Calculated properties

| crystal | space group | system | method | remark | result |
|---|---|---|---|---|---|
| Sc12Ni5In | Immm, orthorhombic | - | DFT-r2SCAN | - | volume per atom 20 A^3/atom |
| MgPb2Se3 | P-3m1 | +1.2% biaxial strain in the (0001) plane | DFT-PBEsol | - | volume per atom 26 A^3/atom |
| Hf3V7MnAl | P3m1, trigonal | double counting: fixed, bands: r2scan, kelvin: 600 | r2SCAN+DMFT at 600 K with a fixed double counting | - | DMFT magnetic-ion character of the band-edge states (lesser of the two edge values, 0 if there is no gap or a broad band defines it) 0.00 % |
| ordered Zr0.2Ti0.8Te2 | P-3m1, trigonal | - | rVV10 | - | elastic modulus C33 47.53 GPa; elastic modulus C44 15.87 GPa; polycrystalline Poisson's ratio ν (Hill average) 0.252 |
| Na2LiN9 | C2/m, monoclinic | - | HSE06+BSE | - | E_b (lowest direct exciton) 3.437 eV |
| La2AlGe2 | Immm, orthorhombic | - | r2SCAN+rVV10 | - | formation enthalpy -0.8 eV/atom |
| Sr2ZnO3 | Pnma | interstitial Sr, in the growth that favours it most | r2SCAN with HSE06 band edges | further charges may be stable | defect formation enthalpy with the Fermi energy at midgap 4.25 eV |
| Gd3AlO6 | Cmc21 | (110) surface, ending in O over Gd, O and Al, from the bulk band edges | DFT-r2SCAN | - | surface ionisation energy 5.3 eV |
| Rb2LiAlBr6 | P-3m1, trigonal | - | r2SCAN+rVV10 | - | theoretical direct gap E_g^dir 3.75 eV |
| La2NiAu3Ge4 | P-4m2, tetragonal | - | DFT-r2SCAN | - | Re ε_r at 633 nm wavelength -1.1; imaginary part of the dielectric function at 633 nm 19 |
| SbGa3Se6 | P21/m, monoclinic | - | rev-vdW-DF2 | - | formation enthalpy -0.4 eV/atom |
| Rh2Si/AlGaN2 (10-10) Schottky contact | - | - | r2SCAN with HSE06 band edges | this method failed its lab check | φ_Bn 2.04 eV; φ_Bp 2.15 eV |
| beta-tellurium dioxide | Pbca, orthorhombic | (010) face, outermost layer O, subsurface Te, O and O, from the bulk band edges | r2SCAN+rVV10 | - | surface ionisation energy 7.2 eV |
| BiSb7Te12 | C2/m, monoclinic | vacant Te site, 8j site at (0.03, 0.38, 0.35) | r2SCAN+rVV10 with HSE06 band edges | further charges may be stable | ZPL for capture of a valence-band hole (initial charge state +1) 0.29 eV; reorganisation energy λ for hole capture by a centre of charge +1 0.16 eV; average phonon energy ⟨ħω⟩ for hole trapping at a defect of charge +1 12 meV; lower bound on the HR factor for hole capture at charge +1 14.0; classical NMP hole-capture barrier (initial charge state +1) 0.03 eV |
| Ba4N2S | Fd-3m | - | DFT-r2SCAN | - | m_e* 0.44 m_0 |
| BST50 | Fm-3m, cubic | - | DFT-PBEsol | - | lattice parameter a 7.865 Å |
| thallium hexafluorogermanate | Fm-3m, cubic | Cl substituting for F, 1-in-24 replacement | r2SCANh | - | theoretical maximum gap around the Fermi energy 5.564 eV; theoretical occupied-unoccupied gap 5.564 eV |
| Ba2BiZnO5 | Cmc21 | - | DFT-r2SCAN | metallic, and in good metals electrons carry most of the heat | Pugh ratio (K/G) 2.27; longitudinal speed of sound 3.80 km s⁻¹; transverse wave speed c_T 2.00 km s⁻¹; mean sound velocity v_m 2.24 km s⁻¹; Debye characteristic temperature 261 K; κ_L,min 0.67 W/m-K |
| C15H10N2O2S | Cc, monoclinic | - | r2SCAN+rVV10 | - | hole effective mass at 6° from the normal to the ab plane 14 m_0; hole effective mass along [010] 27 m_0 |
| Pt3SiGe | Cmcm, orthorhombic | - | PET-OMat-S (machine-learned potential) | - | compression modulus 177 GPa |
| Rb4AuH2F | P2/m, monoclinic | - | r2SCAN+rVV10 | - | formation enthalpy -0.8 eV/atom |
| thortveitite-type scandium pyrogermanate | - | - | G0W0 with spin-orbit coupling | - | theoretical electronic band gap 7.2 eV |
| C13H14O3S2 | P21, monoclinic | - | r2SCAN+rVV10 | - | electron density-of-states effective mass 6.8 m_0; conduction-band effective DOS at 300 K 4.5e+20 cm⁻³; gap to the next-higher conduction band 0.00 eV; m_h* 12 m_0; valence band DOS mass 7.3 m_0; effective density of states for holes at T = 300 K 5e+20 cm⁻³ |
| NaLiGa2Se4 | I-4, tetragonal | - | DFT-PBEsol | - | lowest optical-branch frequency at the BZ center (negative for an imaginary mode) 55.19 cm^-1; average electronic part of the relative permittivity 5.735; mean long-wavelength refractive index 2.395; optical anisotropy Δn (n_e − n_o) 0.054 |